LiCuIn2Te4 (lithium copper indium telluride) (#82); DFT (PBEsol); cell volume per atom: 30.8 Å^3/atom
intermetallic PdAu2Cu9 (#164); optPBE-vdW; cell volume per atom: 13.5 Å^3/atom
intermetallic LaNiCu2 (#160); r2SCAN meta-GGA; cell volume per atom: 17.9 Å^3/atom
hexagonal Laves phase Fe2Ta; PET-OMat (a learned potential that was trained on PBE), at its own relaxed structure and not DFT's; cell volume per atom: 12.9 Å^3/atom